Calculated properties

## fersmite (CaNb2O6)
optB88-vdW results
conventional cell volume (36 atoms): 457.2 Å³

## MnTcO3 (P-1)
r2SCAN+U results
volume of the conventional unit cell (Z = 2): 112.3 Å³

## Ag12Al5Zn (P-62m)
PBEsol results
conventional cell volume: 287.8 Å³
number of atoms in the cell: 18
volume per atom: 15.99 Å³

## AlHf2NbO8 (#119)
r²SCAN results
conventional cell volume: 287.6 Å³
number of formula units Z: 2
volume per atom: 11.98 Å³

## Nb6InSn (Pm-3)
r2SCAN+rVV10 results
cell volume V (Z = 1): 148.1 Å³

## BaPd2SbF (#129)
r2SCAN+rVV10 results
volume of the conventional unit cell (Z = 2): 227.4 Å³
volume per atom: 22.74 Å³

## CaAu5GaGe (#44)
SevenNet-0 (machine-learned potential) results
volume of the conventional unit cell: 325.0 Å³
number of formula units Z: 2

## Au3In (#123)
BEEF-vdW results
cell volume (4 atoms): 81.05 Å³